First-principles data

According to DFT (PBEsol), Ta2WAl (P4/mmm, No. 123) has a unit cell volume of 66.15 Å³ and a number of formula units Z of 1.
According to PET-OMAD-S (machine-learned potential), Li2InO2F (P-3m1, No. 164) has a unit cell volume of 61.20 Å³, a number of atoms in the cell of 6 and a volume per atom of 10.20 Å³.
According to DFT (r2SCAN), LiCdInSe3 (P1, No. 1) has a unit cell volume of 162.6 Å³, a number of atoms in the cell of 6 and a volume per atom of 27.09 Å³.
According to rev-vdW-DF2, ordered WTe0.75S0.25Se (Pm, No. 6) has a unit cell volume of 266.3 Å³, a number of atoms in the cell of 12 and a volume per atom of 22.19 Å³.
At the DFT (PBEsol) level, GaAl6P7 (R3m, No. 160) shows a unit cell volume (hexagonal axes) of 857.6 Å³, a number of formula units Z of 3 and a volume per atom of 20.42 Å³.
At the DFT (PBE) level, ordered Mg0.625Zn0.375O (R3m, No. 160) shows a unit cell volume (hexagonal axes) of 473.9 Å³ and a number of atoms in the cell of 48.
According to PBE+SOC, CsCl-type thallous iodide (Pm-3m, No. 221) has a unit cell volume (Z = 1) of 77.91 Å³ and a volume per atom of 38.96 Å³.
At the r2SCAN+rVV10 level, thiospinel CuTi2S4 shows a unit cell volume of 983.9 Å³ and a number of atoms in the cell of 56.
According to DFT (r2SCAN), Mn3Ru4Zn (R-3m, No. 166) (remark: doubtful) has a unit cell volume (hexagonal axes) of 320.5 Å³ and a number of atoms in the cell of 24.
According to r2SCAN+U, ZnCoP2O7 (P21/c) has a unit cell volume (44 atoms) of 484.0 Å³.
At the DFT (r2SCAN) level, ScAuCo4 (F-43m, No. 216) shows a unit cell volume (Z = 4) of 319.7 Å³.
According to r2SCAN+rVV10, MgMnP2S6 (C2, No. 5) has a unit cell volume (20 atoms) of 412.8 Å³.
At the PET-MAD-S 1.6 (machine-learned potential) level, HfNbN2 (Cm, No. 8) shows a unit cell volume (24 atoms) of 270.4 Å³.
At the DFT (r2SCAN) level, K2LiCuS2 (P-4m2, No. 115) shows a unit cell volume (6 atoms) of 124.1 Å³ and a volume per atom of 20.69 Å³.
At the DFT (PBEsol) level, Tc2AlSi2 (I4/mmm) shows a unit cell volume (10 atoms) of 131.2 Å³.
At the PET-OMat-S+D3(BJ) (machine-learned potential) level, C34H30N4S2 (P-1, No. 2) shows a unit cell volume (70 atoms) of 673.1 Å³ and a volume per atom of 9.615 Å³.
According to rev-vdW-DF2, LiOH (P4/nmm) has a unit cell volume of 54.12 Å³ and a number of formula units Z of 2.
According to r2SCAN+rVV10, La2FeS4 (I-42d, No. 122) has a unit cell volume (Z = 4) of 642.9 Å³ and a volume per atom of 22.96 Å³.
According to DFT (r2SCAN), Ti2PdAgGa4 (Amm2, No. 38) has a unit cell volume of 258.5 Å³ and a number of atoms in the cell of 16.
At the DFT (r2SCAN) level, NbCrPt14 (P-1) shows a unit cell volume (Z = 1) of 244.5 Å³.
According to BLYP, InGa2AlP4 (P-4m2) has a unit cell volume of 189.5 Å³ and a number of atoms in the cell of 8.
At the OFR2 level, SrAgZnSi2 (I-4m2) shows a unit cell volume (Z = 2) of 191.4 Å³.
At the rigid-ion Morse (force field) level, low quartz (silicon dioxide) shows a unit cell volume (9 atoms) of 114.1 Å³.
According to DFT (PBEsol), NaNiAs (P4/nmm) has a unit cell volume (6 atoms) of 105.7 Å³ and a volume per atom of 17.61 Å³.
According to PBE+D3, ordered Ga0.5Al0.5P0.5Sb0.5 (Pmm2, No. 25) has a unit cell volume of 99.56 Å³ and a number of atoms in the cell of 4.
At the DFT (PBEsol) level, Al4PAs2Sb (I-4, No. 82) shows a unit cell volume of 378.1 Å³ and a number of formula units Z of 2.
According to DFT (r2SCAN), TiZnAl2 (P4/mmm, No. 123) has a unit cell volume (Z = 1) of 60.16 Å³.
At the optB88-vdW level, NaLiCu2S2 (Imm2, No. 44) shows a unit cell volume of 410.4 Å³ and a number of formula units Z of 4.
According to DFT (PBEsol), Ir3RuO8 (Immm, No. 71) has a unit cell volume (Z = 2) of 250.8 Å³.
At the DFT (PBEsol) level, CaFe2PAs (I4mm) shows a unit cell volume (10 atoms) of 148.3 Å³.
According to hybrid DFT (HSE06), barium orthotitanate (Ba2TiO4) (Fmm2, No. 42) has a unit cell volume of 427.8 Å³, a number of formula units Z of 4 and a volume per atom of 15.28 Å³.
At the r2SCAN+rVV10 level, LiAlSiSe4 (I-4) shows a unit cell volume of 331.5 Å³ and a number of atoms in the cell of 14.